| crystal | symmetry | method | remark | result |
|---|---|---|---|---|
| L11 CuPt | - | DFT (PBEsol) | - | volume of the conventional unit cell (hexagonal axes, Z = 3) 80.14 Å³ |
| La₂Rh₄PtBi₃ | P4̄m2 | hybrid DFT (HSE06) | - | volume of the conventional unit cell (Z = 1) 218.3 Å³ |
| ordered Ta₀.₅Nb₀.₅Ru | Pmmm | DFT (PBE) | - | volume of the conventional unit cell 63.88 Å³; number of atoms in the cell 4 |
| LiAlPI | R3m | SevenNet-l3i5 (machine-learned potential) | - | volume of the conventional unit cell (hexagonal axes) 326.2 Å³; number of formula units Z 3; volume per atom 27.18 Å³ |
| Tl2SCl4IBr | I4mm | DFT (r2SCAN) | - | volume of the conventional unit cell (Z = 2) 522.3 Å³ |
| A-type Sc₂O₃ | - | DFT (PBE) | - | volume of the conventional unit cell 56.05 Å³; number of formula units Z 1 |
| RhPSe | P2₁3 | r2SCAN+rVV10 | - | volume of the conventional unit cell 196.1 Å³; number of atoms in the cell 12; volume per atom 16.34 Å³ |
| AgCu2SiS4 | I-42m | DFT (PBEsol) | - | volume of the conventional unit cell (16 atoms) 291.0 Å³ |
| ScTi₄N₅ | I4/m | DFT (r2SCAN) | - | volume of the conventional unit cell 196.0 Å³; number of formula units Z 2 |
| ScInSi2O7 | C2 | DFT (PBEsol) | - | volume of the conventional unit cell (Z = 2) 259.5 Å³ |
| Sc₅GeSe₅ | C2/m | DFT (PBEsol) | - | volume of the conventional unit cell (Z = 2) 467.1 Å³ |
| LiInS2 | P-3m1 | hybrid DFT (HSE06) | - | volume of the conventional unit cell (Z = 1) 75.07 Å³ |
| fangite (Tl₃AsS₄) | - | r2SCANh | - | volume of the conventional unit cell (Z = 4) 915.2 Å³ |
| Fe2Ge3 | P-4c2 | rev-vdW-DF2 | - | volume of the conventional unit cell 271.4 Å³; number of atoms in the cell 20 |
| Rh3Hg2Sb | P-3m1 | SevenNet-l3i5 (machine-learned potential) | - | volume of the conventional unit cell (Z = 1) 104.4 Å³ |
| Rb4Cl | R-3m | rev-vdW-DF2 | - | volume of the conventional unit cell (hexagonal axes) 972.4 Å³; number of formula units Z 3 |
| Sc2TaNbO8 | Immm | DFT (PBEsol) | - | volume of the conventional unit cell 283.3 Å³; number of formula units Z 2 |
| Cs3Mo2Cl9 | P-3m1 | r2SCAN+U+rVV10 | - | volume of the conventional unit cell 401.2 Å³; number of formula units Z 1 |
| Pd4BeI | I4/mmm | DFT (r2SCAN) | - | volume of the conventional unit cell 415.0 Å³; number of atoms in the cell 24 |
| Ta4WGe3B | P-31m | DFT (PBE) | - | volume of the conventional unit cell 273.2 Å³; number of atoms in the cell 18 |
| bcc Nb | - | rSCAN | - | volume of the conventional unit cell (2 atoms) 35.82 Å³; volume per atom 17.91 Å³ |
| Pb₂HfTiO₆ | P4mm | SevenNet-l3i5 (machine-learned potential) | - | volume of the conventional unit cell 139.1 Å³; number of formula units Z 1; volume per atom 13.91 Å³ |
| CrRh₄Zn₃ | Pmmm | DFT (r2SCAN) | - | volume of the conventional unit cell 107.0 Å³; number of atoms in the cell 8; volume per atom 13.38 Å³ |
| SnSTe | I212121 | hybrid DFT (HSE06) | - | volume of the conventional unit cell 431.3 Å³; number of atoms in the cell 12; volume per atom 35.94 Å³ |
| Mg₆TeSe₅ | P31m | DFT-LDA | - | volume of the conventional unit cell 324.0 Å³; number of atoms in the cell 12 |
| Ge₃Si₃N₈ | R3 | PET-OMat-S+D3(BJ) (machine-learned potential) | - | volume of the conventional unit cell (hexagonal axes) 440.3 Å³; number of formula units Z 3 |
| Fe3CoPdNi | P4mm | EAM (force field) | doubtful: it relaxed to a cell whose proportions differ from the given one's by over 8% | volume of the conventional unit cell 71.89 Å³; number of formula units Z 1 |
| Na₄Fe₇O₁₂ | C2 | r2SCAN+U | - | volume of the conventional unit cell (46 atoms) 495.4 Å³; volume per atom 10.77 Å³ |
| LaIrAsO | P4/nmm | MACE-MPA-0 (machine-learned potential) | - | volume of the conventional unit cell 144.1 Å³; number of formula units Z 2 |
| Ta3OsCu2Si3 | Amm2 | DFT (PBE) | - | volume of the conventional unit cell (Z = 2) 261.2 Å³; volume per atom 14.51 Å³ |
| Ag₃Cu₃Sb₂ | Pmm2 | DFT-LDA | - | volume of the conventional unit cell (8 atoms) 130.1 Å³ |
| ZnTe | F-43m | PBE+D3(BJ) | - | volume of the conventional unit cell 228.1 Å³; number of formula units Z 4 |